{"formula": "Na5AgI4", "sg": "I4/mmm", "xc": "AMSET (r2SCAN's bands fitted to HSE06's, with spin-orbit coupling)", "mobility of holes at 300 K by AMSET [cm²/(V s)]": 9.66, "Seebeck coefficient with 10¹⁹ holes per cm³ at 300 K by AMSET [μV/K]": 272, "mobility of holes at 300 K by AMSET along the second-best axis [cm²/(V s)]": 14, "rate at which polar phonons scatter holes in the pure crystal at 300 K [per ps]": 270.5, "share of polar phonons in the pure crystal's scattering of holes at 300 K [%]": 99, "conductivity with 10¹⁹ holes per cm³ at 300 K by AMSET [S/cm]": 40}